monoclinic scandium gallium sulfide (Sc6GaS5) in No. 12; DFT-r2SCAN; convex hull distance ΔE_hull 18 meV atom⁻¹; E_coh 5.35 eV/atom; electronic density of states at the Fermi level N(EF) 0.40 per eV per atom; band value of the electronic specific heat coefficient 11.3 mJ/(mol K²); theoretical density 3.78 g/cm3
tetragonal ScIr2Ga2 intermetallic in No. 127; DFT-r2SCAN; convex hull distance ΔE_hull 106 meV atom⁻¹; E_coh 5.47 eV/atom; electronic density of states at the Fermi level N(EF) 0.40 per eV per atom; band value of the electronic specific heat coefficient 4.70 mJ/(mol K²); theoretical density 12.27 g/cm3; formation energy E_f calculated with spin–orbit coupling (SOC) -0.660 eV/atom
C20H20F6O4PS8 in P-1; r²SCAN+rVV10; convex hull distance ΔE_hull 220 meV atom⁻¹; E_coh 4.58 eV/atom; electronic density of states at the Fermi level N(EF) 0.06 per eV per atom; band value of the electronic specific heat coefficient 8.3 mJ/(mol K²); theoretical density 1.89 g/cm3
monoclinic cobalt vanadium sulfide (CoV2S6) in No. 12; r²SCAN+rVV10; convex hull distance ΔE_hull 144 meV atom⁻¹; E_coh 4.43 eV/atom; electronic density of states at the Fermi level N(EF) 0.15 per eV per atom; band value of the electronic specific heat coefficient 3.15 mJ/(mol K²); theoretical density 3.80 g/cm3
Ba2AgIn4Al3 in P-4m2; DFT-r2SCAN; convex hull distance ΔE_hull 35 meV atom⁻¹; E_coh 3.11 eV/atom; electronic density of states at the Fermi level N(EF) 0.33 per eV per atom; band value of the electronic specific heat coefficient 7.9 mJ/(mol K²); theoretical density 5.75 g/cm3
La4RuIn in F-43m; DFT-r2SCAN; convex hull distance ΔE_hull 9 meV atom⁻¹; E_coh 4.50 eV/atom; electronic density of states at the Fermi level N(EF) 0.71 per eV per atom; band value of the electronic specific heat coefficient 10.08 mJ/(mol K²); theoretical density 7.11 g/cm3
tetragonal hafnium copper germanide (HfCuGe) in No. 139; DFT-r2SCAN; entropy of lattice vibrations at 50 K 9.0 J/(mol K); entropy of lattice vibrations at 100 K 33.6 J/(mol K); entropy of lattice vibrations at 200 K 74.7 J/(mol K); entropy of lattice vibrations at 298 K 102.0 J/(mol K); entropy of lattice vibrations at 600 K 153.0 J/(mol K); entropy of lattice vibrations at 1000 K 190.8 J/(mol K)
quaternary Heusler MnFeCoSi; DFT-r2SCAN; heat capacity Cp at room temperature 90.0 J/(mol K); gravimetric heat capacity (T = 300 K) 0.455 J/(g K); molar electronic heat capacity Ce 1.2 J/(mol K)
Pb2CrO4 in I4/mmm, on the lattice of Ba2CrO4; PBEsol+DMFT; Sommerfeld parameter γ 107.80 mJ/(mol K²)
tetragonal Mn14VCo intermetallic in No. 123; PBEsol+DMFT; Sommerfeld parameter γ 88.21 mJ/(mol K²)
orthorhombic Fe6RhIr5 intermetallic in No. 65; DFT-r2SCAN; convex hull distance ΔE_hull 1 meV atom⁻¹; E_coh 5.96 eV/atom; electronic density of states at the Fermi level N(EF) 0.28 per eV per atom; band value of the electronic specific heat coefficient 7.8 mJ/(mol K²); theoretical density 14.51 g/cm3; formation energy E_f calculated with spin–orbit coupling (SOC) -0.196 eV/atom
hexagonal scandium tin phosphide (Sc2SnP) in No. 194, temperature: 300; self-consistent phonons (a learned potential corrected by r²SCAN, on DFT's structure as the potential relaxed it when warm); vibrational entropy at room temperature from SCPH with an r2SCAN-corrected machine-learning potential 124.4 J/(mol K); temperature above which the structure is dynamically stable by SCPH with a machine-learning potential corrected to r2SCAN 120 K; SCPH anharmonicity σ at room temperature excluding zero-point fluctuations (interatomic potential corrected to the r2SCAN level) 0.25
Heusler ScCo2Sn; PBEsol+DMFT; Sommerfeld parameter γ 37.188 mJ/(mol K²)
PdAg6 in R-3m; DFT-r2SCAN; convex hull distance ΔE_hull 36 meV atom⁻¹; E_coh 3.05 eV/atom; electronic density of states at the Fermi level N(EF) 0.24 per eV per atom; band value of the electronic specific heat coefficient 3.92 mJ/(mol K²); theoretical density 10.51 g/cm3
tetragonal lanthanum cobalt palladium silicide (LaCoPdSi2) in No. 119; DFT-r2SCAN; convex hull distance ΔE_hull 15 meV atom⁻¹; E_coh 5.21 eV/atom; electronic density of states at the Fermi level N(EF) 0.40 per eV per atom; band value of the electronic specific heat coefficient 4.75 mJ/(mol K²); theoretical density 6.87 g/cm3
Ta10Ge7 in P-31m; DFT-r2SCAN; convex hull distance ΔE_hull 52 meV atom⁻¹; E_coh 6.62 eV/atom; electronic density of states at the Fermi level N(EF) 0.46 per eV per atom; band value of the electronic specific heat coefficient 18.7 mJ/(mol K²); theoretical density 13.73 g/cm3; formation energy E_f calculated with spin–orbit coupling (SOC) -0.347 eV/atom